orthorhombic PdAuZn₂ (Pmma, orthorhombic)
functional: r2SCAN
distance between the nearest palladium and zinc atoms: 2.60 Å
distance between the nearest gold and zinc atoms: 2.67 Å

orthorhombic Sc₃PtGa₂AlGe₂ (Amm2, orthorhombic)
functional: r2SCAN
distance between the nearest platinum and aluminum atoms: 2.54 Å
distance between the nearest aluminum and germanium atoms: 2.58 Å
distance between the nearest gallium and germanium atoms: 2.59 Å
distance between the nearest scandium and platinum atoms: 2.78 Å

triclinic RbInP₂Se₆ (P1̄, triclinic)
functional: r2SCAN+rVV10
distance between the nearest phosphorus and selenium atoms: 2.12 Å
distance between the nearest indium and selenium atoms: 2.72 Å
distance between the nearest rubidium and selenium atoms: 3.46 Å

C16H21N3 (Cc)
functional: r2SCAN+rVV10
distance between the nearest carbon and hydrogen atoms: 1.08 Å
distance between the nearest carbon and nitrogen atoms: 1.34 Å

Na2LiPaSe4 (P2/m)
functional: r2SCAN+rVV10
distance between the nearest protactinium and selenium atoms: 2.68 Å
distance between the nearest lithium and selenium atoms: 2.74 Å
distance between the nearest sodium and selenium atoms: 2.93 Å

Sn3O4 (P21/c)
functional: r2SCAN+rVV10
distance between the nearest tin and oxygen atoms: 2.06 Å

tetragonal Ca₄P₂O (I4/mmm, tetragonal)
functional: r2SCAN
distance between the nearest calcium and oxygen atoms: 2.24 Å
distance between the nearest calcium and phosphorus atoms: 2.87 Å

rhombohedral Tl₂Zr(BO₃)₂ (R3̄m, rhombohedral)
functional: r2SCAN+rVV10
distance between the nearest boron and oxygen atoms: 1.37 Å
distance between the nearest zirconium and oxygen atoms: 2.09 Å
distance between the nearest thallium and oxygen atoms: 2.87 Å

hexagonal Sc₂(HPO₃)₃ (P6₃/m, hexagonal)
functional: r2SCAN
distance between the nearest hydrogen and phosphorus atoms: 1.40 Å
distance between the nearest phosphorus and oxygen atoms: 1.52 Å
distance between the nearest scandium and oxygen atoms: 2.02 Å

trigonal LaSiBO₅ (P3₁, trigonal)
functional: r2SCAN
distance between the nearest boron and oxygen atoms: 1.44 Å
distance between the nearest silicon and oxygen atoms: 1.60 Å
distance between the nearest lanthanum and oxygen atoms: 2.41 Å

Ca6PdAu5 (Cmmm)
functional: r2SCAN
distance between the nearest calcium and gold atoms: 3.06 Å
distance between the nearest calcium and palladium atoms: 3.09 Å

monoclinic C₁₁H₁₀O₃ (P2₁, monoclinic)
functional: r2SCAN+rVV10
distance between the nearest carbon and hydrogen atoms: 1.08 Å
distance between the nearest carbon and oxygen atoms: 1.21 Å
shortest C–C distance: 1.35 Å

trigonal NaAc₃Co₂O₉ (P321, trigonal)
functional: r2SCAN+U
distance between the nearest cobalt and oxygen atoms: 1.81 Å
distance between the nearest sodium and oxygen atoms: 2.14 Å
distance between the nearest actinium and oxygen atoms: 2.74 Å

tetragonal Au₂TiSn (P4/mmm, tetragonal)
functional: r2SCAN
shortest Au–Au distance: 2.92 Å
distance between the nearest titanium and tin atoms: 2.92 Å

monoclinic Ba₆Sb₂PN (P2₁/c, monoclinic)
functional: r2SCAN+rVV10
distance between the nearest barium and nitrogen atoms: 2.78 Å
distance between the nearest barium and phosphorus atoms: 3.11 Å
distance between the nearest barium and antimony atoms: 3.49 Å

NiCu (R-3m)
functional: r2SCAN
shortest Ni–Ni distance: 2.44 Å
shortest Cu–Cu distance: 2.49 Å